a-Al0.7Zr0.24Si0.06O0.66N0.66 / r2SCAN+rVV10 (remark: a learned potential made the glass) / vibrational entropy (300 K): 1.68 k_B per atom / zero point energy EZP: 87.4 meV per atom
AlFeGd3S7 (space group P63) / DFT-r2SCAN / S_vib(50 K): 41 J/(mol K) / S_vib(100 K): 122 J/(mol K) / S_vib(200 K): 266 J/(mol K) / S_vib(298 K): 371 J/(mol K) / S_vib(600 K): 569 J/(mol K) / S_vib(1000 K): 719 J/(mol K)
Fe4Al3 (space group I4/mmm), +4.5% uniaxial strain along [001], other dimensions held / PBEsol+DMFT / Sommerfeld parameter γ: 212.87 mJ/(mol K²)
matlockite-type BiOI / r2SCAN+rVV10 / S_vib(50 K): 21.0 J/(mol K) / S_vib(100 K): 49.2 J/(mol K) / S_vib(200 K): 87.9 J/(mol K) / S_vib(298 K): 114.3 J/(mol K) / S_vib(600 K): 164.4 J/(mol K) / S_vib(1000 K): 201.9 J/(mol K)
PtSrSb (space group P-6m2) / r2SCAN+rVV10 / energy above the convex hull: 12 meV per atom / cohesion energy: 4.67 eV/atom / total density of states (TDOS) at EF: 0.58 per eV per atom / unrenormalized Sommerfeld coefficient γ0: 4.08 mJ/(mol K²) / calculated density: 8.40 g cm⁻³ / formation energy with SOC: -1.027 eV/atom
La2Pt4P3 (space group I-4m2) / DFT-r2SCAN / energy above the convex hull: 0.0 meV per atom / cohesion energy: 5.80 eV/atom / total density of states (TDOS) at EF: 0.26 per eV per atom / unrenormalized Sommerfeld coefficient γ0: 5.58 mJ/(mol K²) / calculated density: 11.24 g cm⁻³ / formation energy with SOC: -1.243 eV/atom
Al8Cr (space group I4/mmm) / DFT-r2SCAN / energy above the convex hull: 61 meV per atom / cohesion energy: 3.61 eV/atom / total density of states (TDOS) at EF: 0.48 per eV per atom / unrenormalized Sommerfeld coefficient γ0: 10.17 mJ/(mol K²) / calculated density: 3.16 g cm⁻³
NaB3H8 (space group Pmn21) / r2SCAN+rVV10 / isochoric molar heat capacity at 50 K: 24 J/(mol K) / isochoric molar heat capacity at 100 K: 53 J/(mol K) / isochoric molar heat capacity at 200 K: 86 J/(mol K) / isochoric molar heat capacity at 298 K: 115 J/(mol K) / isochoric molar heat capacity at 600 K: 186 J/(mol K) / isochoric molar heat capacity at 1000 K: 235 J/(mol K)
NiAs-type ScTe / r2SCAN, quasi-harmonic to first order, at constant pressure, with the electrons' part, if any / constant-pressure heat capacity Cp at 300 K computed with the r2SCAN functional: 49.6 J/(mol K)
Be4Ba4Si19 (space group I-43m), element: Ba / r2SCAN, harmonic / ratio of upper to lower edge energy of the lowest-energy phonon gap with the r2SCAN meta-GGA (taken as 1 if gapless): 1.14 / r2SCAN ZPE: 54.6 meV per atom / vibrational contribution to the entropy at 298 K using the r²SCAN functional: 610 J/(mol K) / r2SCAN Ba-projected mean phonon frequency ⟨ω⟩: 86 cm^-1 / average force constant of the Ba atoms from the r2SCAN meta-GGA: 69 N/m / single-axis r.m.s. atomic displacement √⟨u²⟩ of Ba at T = 0 K (r2SCAN meta-GGA): 0.0393 Å
CuNi2Te4S2 (space group Cm) / PBEsol+DMFT / Sommerfeld parameter γ: 12.438 mJ/(mol K²)
InCoAs (space group Pmn21) / DFT-r2SCAN / energy above the convex hull: 206 meV per atom / cohesion energy: 3.39 eV/atom / total density of states (TDOS) at EF: 0.39 per eV per atom / unrenormalized Sommerfeld coefficient γ0: 2.73 mJ/(mol K²) / calculated density: 7.25 g cm⁻³
IrRu2 (space group C2/m) / DFT-r2SCAN / energy above the convex hull: 5 meV per atom / cohesion energy: 6.62 eV/atom / total density of states (TDOS) at EF: 0.77 per eV per atom / unrenormalized Sommerfeld coefficient γ0: 5.49 mJ/(mol K²) / calculated density: 15.91 g cm⁻³ / formation energy with SOC: -0.056 eV/atom
CaBr2·6H2O (space group P321) / r2SCAN+rVV10 / S_vib(50 K): 36 J/(mol K) / S_vib(100 K): 107 J/(mol K) / S_vib(200 K): 244 J/(mol K) / S_vib(298 K): 351 J/(mol K) / S_vib(600 K): 586 J/(mol K) / S_vib(1000 K): 783 J/(mol K); vs experiment: standard entropy 98 cal/(mol K) for CaBr2(H2O)6 (298 K)
B2 TiRu (space group Pm-3m) / DFT-r2SCAN / energy above the convex hull: 0.0 meV per atom / cohesion energy: 6.33 eV/atom / total density of states (TDOS) at EF: 0.23 per eV per atom / unrenormalized Sommerfeld coefficient γ0: 1.06 mJ/(mol K²) / calculated density: 8.58 g cm⁻³
Ni5GeS2 (space group I4/mmm), 2D sheet, thickness of 2 layers / PBEsol+DMFT / Sommerfeld parameter γ: 16.864 mJ/(mol K²)